Simulation summary

compound & symmetry & system & theory & remark & γ_surf [J m-2] \\
\hline
Hf3GeO8 & I-42m & (100) surface & r2SCAN+rVV10 & - & 1.9 \\
spinel Al₂HgS₄(110) slab & - & - & r2SCAN meta-GGA & - & 0.6 \\
MgCo4Ga3 & R-3m & (11-20) surface, 6.1 Å film & HSE06 hybrid DFT & doubtful: it includes the strain energy of another functional's geometry & 0.5 \\
Zn₄Ru(121) slab & I4/m, tetragonal & - & r2SCAN meta-GGA & - & 1.2 \\
RuGeSi(001) slab & P4/nmm, tetragonal & 10.7 Å film & WC & doubtful: it includes the strain energy of another functional's geometry & 1.2 \\
Suzuki phase MgLi₆Br₈(210) slab & - & - & r2SCAN meta-GGA & - & 0.2 \\
wurtzite AlAs & P63mc & (10-10) surface & r2SCAN meta-GGA & - & 0.8 \\
Cu2As & P4/nmm & (001) surface, ending in Cu over As & r2SCAN meta-GGA & - & 0.7 \\
Sc₂LuN(10-12) slab & P6₃/mmc, hexagonal & - & r2SCAN meta-GGA & - & 1.4 \\
InTeSe₃(100) slab & P2₁/m, monoclinic & outermost layer Se, subsurface Te, Se and In & r2SCAN+rVV10 & - & 0.4 \\
Pt₃Fe₂(100) slab & Fdd2, orthorhombic & 6.9 Å film & r2SCAN meta-GGA & - & 1.6 \\
Fe₂LaGe₂(103) slab & I4/mmm, tetragonal & outermost layer Fe, subsurface Ge & r2SCAN meta-GGA & - & 1.1 \\
Fe3Sc2GaO9 & P-3c1 & (11-22) surface & r2SCAN+U & - & 1.4 \\
PtCoFe(110) slab & I4mm, tetragonal & 3.8 Å film & DFT (PBEsol) & - & 2.5 \\
Sc4Zn & I4/mmm & (101) surface, 6.4 Å film & rev-vdW-DF2 & doubtful: it includes the strain energy of another functional's geometry & 1.5 \\
Cs3Ag2Cl3Br2 & I4/mmm & (100) surface, 10.2 Å film & r2SCAN meta-GGA & - & 0.1 \\
GaHf₄N₂(001) slab & Cmcm, orthorhombic & - & DFT (PBEsol) & - & 2.2 \\
RuNiLaSrO₆(011) slab & Pc, monoclinic & - & r2SCAN meta-GGA & may be polar & 1.3 \\
Mn₂TaB₄(001) slab & Immm, orthorhombic & - & r2SCAN meta-GGA & - & 2.2 \\
Sc4V2O9 & P-3c1 & (11-20) surface & r2SCAN meta-GGA & - & 1.5 \\
BeAs₂(11-1) slab & C2/c, monoclinic & - & r2SCAN meta-GGA & - & 0.7 \\
BaCaZn & C2/m & (010) surface, 6.7 Å film & r2SCAN+SOC & doubtful: it includes the strain energy of another functional's geometry & 0.5 \\
ZnNb₄C₂(0001) slab & P6₃/mmc, hexagonal & - & r2SCAN meta-GGA & - & 1.8 \\
Na2MgBr4 & Cmmm & (100) surface & r2SCAN meta-GGA & - & 0.2 \\
L21 VRu₂Ge(111) slab & - & - & r2SCAN meta-GGA & - & 2.2 \\
bismuth oxysulfide (Bi₂O₂S) & I4/mmm, tetragonal & (001) slab & r2SCAN meta-GGA & may be polar & 1.6 \\
L21 AlNbRu₂(100) slab & - & outermost layer a half layer of Ru, subsurface NbAl & r2SCAN meta-GGA & - & 3.1 \\
Al₂ZnRh(114) slab & I4/mmm, tetragonal & - & r2SCAN meta-GGA & perhaps lowered by a distortion & 0.9 \\
Pd₆UY(001) slab & P4/mmm, tetragonal & - & r2SCAN meta-GGA & - & 1.6 \\
BiIrO₄(001) slab & P2₁/c, monoclinic & 11.0 Å film & r2SCAN meta-GGA & - & 0.8 \\
lanthanum copper oxysulfide (LaCuOS) & P4/nmm, tetragonal & (102) slab, outermost layer CuO, subsurface LaS & r2SCAN meta-GGA & - & 0.7 \\
Mg2Be17 & R-3m & (10-11) surface & r2SCAN+rVV10 & - & 1.9 \\